DFT results

[r2SCAN] AsCaPt3 (I4mm): volume of the unit cell = 184.0 Å³, number of atoms in the cell = 10, volume per atom = 18.40 Å³
[PBEsol] Bi2GeSe2Te2 (R-3m): volume of the unit cell (hexagonal axes, 21 atoms) = 576.5 Å³